formula & symmetry & theory & result \\
\hline
MnNi2Rh & #123 & r²SCAN & interband ε2 (0.5 eV) 52; interband ε2 (0.75 eV) 44; interband ε2 (1 eV) 48; interband ε2 (1.25 eV) 37; interband ε2 (1.5 eV) 33; interband ε2 (2 eV) 23 \\
Pt5Sb2 & #63 & r²SCAN & interband ε2 (3 eV) 14; interband ε2 (5 eV) 8.3 \\
Y2Pt3Si5 & #72 & r²SCAN & interband ε2 (0.5 eV) 51; interband ε2 (0.75 eV) 33; interband ε2 (1 eV) 27; interband ε2 (1.25 eV) 25; interband ε2 (1.5 eV) 21; interband ε2 (2 eV) 17 \\
Mg4Ni5Bi4 & #160 & r²SCAN & interband ε2 (0.5 eV) 56; interband ε2 (0.75 eV) 34; interband ε2 (1 eV) 18; interband ε2 (1.25 eV) 11; interband ε2 (1.5 eV) 9.9; interband ε2 (2 eV) 9.6 \\
Hf2ZrPtAu2Al3 & #38 & r²SCAN & interband ε2 (3 eV) 16; interband ε2 (5 eV) 9.9 \\
PdAu6In2 & #12 & r²SCAN & interband ε2 (3 eV) 8.5; interband ε2 (5 eV) 4.9 \\
SrCu2SbAs & #129 & r²SCAN & interband ε2 (3 eV) 14; interband ε2 (5 eV) 8.0 \\
L12 CoPd3 & - & r²SCAN & interband ε2 (3 eV) 12; interband ε2 (5 eV) 5.1 \\
Li3Ni4Ge4 & #217 & r²SCAN & interband ε2 (3 eV) 10; interband ε2 (5 eV) 5.5 \\
Sc6PtP2S3 & C2/m & r²SCAN & interband ε2 (3 eV) 7.6; interband ε2 (5 eV) 8.8 \\
LiYGa4 & P-6m2 & r²SCAN & interband ε2 (0.5 eV) 7.2; interband ε2 (0.75 eV) 7.3; interband ε2 (1 eV) 9.6; interband ε2 (1.25 eV) 23; interband ε2 (1.5 eV) 41; interband ε2 (2 eV) 35 \\
Mg4NiSb & #71 & r²SCAN & interband ε2 (3 eV) 17; interband ε2 (5 eV) 3.8 \\
Ta3Mo2Mn & #65 & r²SCAN & interband ε2 (0.5 eV) 49; interband ε2 (0.75 eV) 38; interband ε2 (1 eV) 34; interband ε2 (1.25 eV) 26; interband ε2 (1.5 eV) 23; interband ε2 (2 eV) 22 \\
Pd2Pt6B & #225 & r²SCAN & interband ε2 (3 eV) 9.4; interband ε2 (5 eV) 5.8 \\
Sr3Zn2Ge2 & #12 & r²SCAN & interband ε2 (0.5 eV) 20; interband ε2 (0.75 eV) 17; interband ε2 (1 eV) 14; interband ε2 (1.25 eV) 11; interband ε2 (1.5 eV) 13; interband ε2 (2 eV) 15 \\
HgSb2 & #141 & r2SCAN+rVV10 & interband ε2 (3 eV) 8.7; interband ε2 (5 eV) 6.0 \\
Pd7Cu2Zn2 & #12 & r²SCAN & interband ε2 (0.5 eV) 88; interband ε2 (0.75 eV) 51; interband ε2 (1 eV) 39; interband ε2 (1.25 eV) 31; interband ε2 (1.5 eV) 27; interband ε2 (2 eV) 22 \\
MgPt2Zn6 & C2/m & r²SCAN & interband ε2 (0.5 eV) 48; interband ε2 (0.75 eV) 50; interband ε2 (1 eV) 41; interband ε2 (1.25 eV) 27; interband ε2 (1.5 eV) 20; interband ε2 (2 eV) 19 \\
SrCu2In3 & #63 & r²SCAN & interband ε2 (3 eV) 14; interband ε2 (5 eV) 5.3 \\
Ba3Ag2 & #139 & r2SCAN+rVV10 & interband ε2 (3 eV) 7.9; interband ε2 (5 eV) 3.7 \\
LaPd4S2 & P42/mnm & r²SCAN & interband ε2 (3 eV) 11; interband ε2 (5 eV) 6.9 \\
BaPtZn & #194 & r²SCAN & interband ε2 (0.5 eV) 20; interband ε2 (0.75 eV) 28; interband ε2 (1 eV) 24; interband ε2 (1.25 eV) 16; interband ε2 (1.5 eV) 18; interband ε2 (2 eV) 13 \\
PtSnBi3 & C2/m & r2SCAN+rVV10 & interband ε2 (3 eV) 15; interband ε2 (5 eV) 6.7 \\
LaPd6Al & #123 & r²SCAN & interband ε2 (3 eV) 16; interband ε2 (5 eV) 7.7 \\
Ba2Ag4SnBi3 & P-4m2 & r2SCAN+rVV10 & interband ε2 (3 eV) 14; interband ε2 (5 eV) 6.1 \\
Rh4Ge3Sb & #6 & r²SCAN & interband ε2 (0.5 eV) 13; interband ε2 (0.75 eV) 11; interband ε2 (1 eV) 10; interband ε2 (1.25 eV) 13; interband ε2 (1.5 eV) 18; interband ε2 (2 eV) 22 \\
Sr2Pd3Si2 & #12 & r²SCAN & interband ε2 (0.5 eV) 32; interband ε2 (0.75 eV) 38; interband ε2 (1 eV) 28; interband ε2 (1.25 eV) 26; interband ε2 (1.5 eV) 21; interband ε2 (2 eV) 10 \\
CaPdZn & #62 & r²SCAN & interband ε2 (3 eV) 6.7; interband ε2 (5 eV) 3.3 \\
BaCa2Pt & #63 & r²SCAN & interband ε2 (0.5 eV) 47; interband ε2 (0.75 eV) 37; interband ε2 (1 eV) 29; interband ε2 (1.25 eV) 23; interband ε2 (1.5 eV) 16; interband ε2 (2 eV) 9.0 \\
Y3TeSe2 & #164 & r2SCAN+rVV10 & interband ε2 (3 eV) 1.6; interband ε2 (5 eV) 7.0 \\
Ra2YCr3O8 & #123 & r2SCAN+U & interband ε2 (0.5 eV) 0.05; interband ε2 (0.75 eV) 0.13; interband ε2 (1 eV) 0.22; interband ε2 (1.25 eV) 1.1; interband ε2 (1.5 eV) 1.5; interband ε2 (2 eV) 0.96 \\
Cr3Se4 & #164 & r2SCAN+rVV10 & interband ε2 (0.5 eV) 16; interband ε2 (0.75 eV) 15; interband ε2 (1 eV) 11; interband ε2 (1.25 eV) 18; interband ε2 (1.5 eV) 16; interband ε2 (2 eV) 6.6 \\